Simulation summary

PBEsol gives Al$_4$CdSbAs$_2$PSe (space group Pm) a unit cell volume (Z = 2) of 488.6 Å³ and a volume per atom of 24.43 Å³.
MACE-MPA-0 (machine-learned potential) gives PbTa4C4Sn (space group P3m1) a conventional cell volume (10 atoms) of 167.1 Å³ and a volume per atom of 16.71 Å³.
r2SCAN+D3 gives geikielite (magnesium titanate) a unit cell volume (hexagonal axes, 30 atoms) of 303.6 Å³.
LAK predicts that Sn$_2$GeSi (space group P3m1) has a cell volume V of 117.7 Å³ and a number of atoms in the cell of 4.
PBEsol gives CrPdSb$_2$ (space group P$\bar{3}$m1) a cell volume V of 79.85 Å³ and a number of formula units Z of 1.
r2SCAN gives double perovskite NaCs$_2$SbCl$_6$ (space group Fm$\bar{3}$m) a unit cell volume (40 atoms) of 1254 Å³.
PET-OMat-S (machine-learned potential) gives PtMoSi (space group F$\bar{4}$3m) a conventional cell volume of 208.6 Å³ and a number of formula units Z of 4.
PBEsol gives Al$_3$IrTa$_2$ (space group P6$_3$/mmc) a unit-cell volume of 182.0 Å³ and a number of atoms in the cell of 12.
MACE-MPA-0 (machine-learned potential) gives ZrHf$_3$C$_2$N$_2$ (space group P4mm) a cell volume V of 97.73 Å³ and a number of atoms in the cell of 8.
PET-OMAD-S (machine-learned potential) predicts that C16 Zr2Ni (space group I4/mcm) has a unit-cell volume (12 atoms) of 212.1 Å³.
r2SCAN gives Cu$_2$BaGeSe$_2$S$_2$ (space group P3$_1$21) a cell volume of 560.2 Å³ and a number of formula units Z of 3.
SevenNet-l3i5 (machine-learned potential) predicts that InAg$_2$ (space group C2/c) (remark: doubtful: it relaxed to a cell whose proportions differ from the given one's by over 8%) has a unit-cell volume (Z = 4) of 236.5 Å³ and a volume per atom of 19.71 Å³.
Stillinger-Weber (force field) predicts that Cd$_2$SeTe (space group P3m1) has a volume of the conventional unit cell of 122.9 Å³ and a number of formula units Z of 1.
r2SCAN predicts that VNb$_3$TaN$_5$ (space group P3m1) has a unit cell volume of 104.2 Å³ and a number of formula units Z of 1.
SevenNet-l3i5 (machine-learned potential) gives InCs$_2$H$_5$ (space group P4/mmm) a volume of the conventional unit cell of 182.4 Å³ and a number of formula units Z of 1.
r2SCAN+rVV10 predicts that B2NSb (space group P-6m2) has a unit cell volume of 62.39 Å³ and a number of formula units Z of 1.
r2SCAN+rVV10 predicts that strontium nitride (space group Ia$\bar{3}$) has a cell volume (80 atoms) of 1819 Å³ and a volume per atom of 22.74 Å³.
r2SCAN predicts that AcOSe (space group Cmce) has a unit-cell volume of 553.9 Å³, a number of atoms in the cell of 24 and a volume per atom of 23.08 Å³.
r2SCAN predicts that Pt$_3$MnLa$_2$Si$_4$ (space group P$\bar{4}$m2) has a unit cell volume (10 atoms) of 183.4 Å³.
r2SCAN+rVV10 gives AlKS$_2$ (space group I$\bar{4}$) a unit-cell volume (40 atoms) of 974.0 Å³ and a volume per atom of 24.35 Å³.
PBE predicts that HfLiGe (space group P4/nmm) has a cell volume of 103.7 Å³ and a number of atoms in the cell of 6.
PBEsol gives BiAg$_2$NaTe$_4$ (space group I$\bar{4}$2m) a volume of the unit cell (16 atoms) of 560.6 Å³.
CHGNet 0.3.0 (machine-learned potential) gives orthorhombic bismuth nickelate (space group Pnma) a volume of the unit cell (20 atoms) of 237.7 Å³.
r2SCAN gives Cu$_2$Ba$_5$ (space group C2/c) a unit cell volume (Z = 4) of 1260 Å³.